Simulation summary

Task: estimate the PET-OMat-S (machine-learned potential) result for K2CrCl2Br2 (I4/mmm, No. 139).
Answer: unit cell volume 415.1 Å³, number of atoms in the cell 14 and volume per atom 29.65 Å³

Q: What does optB88-vdW give for antimony phosphide (SbP) (P-3m1, No. 164)?
A: The unit-cell volume is 115.2 Å³ and the number of atoms in the cell is 4.

Task: estimate the GFN1-xTB (tight binding) result for ZrSi2N4 (Cc, No. 9).
Answer: unit cell volume 328.7 Å³, number of formula units Z 4 and volume per atom 11.74 Å³

Task: estimate the DFT (PBE) result for Mn3Pt (Pm-3m, No. 221) (remark: not the ground state).
Answer: unit-cell volume 48.31 Å³, number of atoms in the cell 4 and volume per atom 12.08 Å³

Q: What does DFT (r2SCAN) give for cubic tungsten trioxide?
A: The unit cell volume is 55.21 Å³ and the number of atoms in the cell is 4.

Task: estimate the DFT (r2SCAN) result for Ca2Ge3O8 (C2/m, No. 12).
Answer: volume of the conventional unit cell (Z = 2) 302.6 Å³

Task: estimate the hybrid DFT (HSE06) result for HfZrW2C4 (P2/m).
Answer: unit cell volume 89.88 Å³ and number of formula units Z 1

Q: What does DFT (r2SCAN) give for CsCl-type LaHg (Pm-3m)?
A: The unit cell volume (Z = 1) is 59.73 Å³.

Task: estimate the DFT (PBEsol) result for SnSi3Ge4 (I-42m, No. 121).
Answer: conventional cell volume 730.1 Å³ and number of formula units Z 4

Q: What does DFT (PBEsol) give for K3SbO4 (P-43n, No. 218)?
A: The unit cell volume (Z = 2) is 324.9 Å³.

Q: What does HSEsol give for Ba4GeP (P4/mmm, No. 123)?
A: The cell volume V (Z = 1) is 233.3 Å³.

Q: What does r2SCANh give for Cs2AuCdAlSiP4 (P2, No. 3)?
A: The volume of the conventional unit cell (10 atoms) is 280.6 Å³.

Task: estimate the HSE12s result for ZrMn6GaSn5 (P-6m2, No. 187).
Answer: cell volume V (Z = 1) 264.9 Å³

Q: What does DFT (r2SCAN) give for LaZn2GaAl (Imm2, No. 44)?
A: The cell volume V is 196.3 Å³, the number of formula units Z is 2 and the volume per atom is 19.63 Å³.

Q: What does BEEF-vdW give for nickel monosilicide (NiSi) (P6_3/mmc, No. 194)?
A: The unit cell volume (4 atoms) is 51.77 Å³.

Task: estimate the MACE-MPA-0 (machine-learned potential) result for Ni2InAl (P4/mmm, No. 123).
Answer: unit cell volume 55.62 Å³ and number of formula units Z 1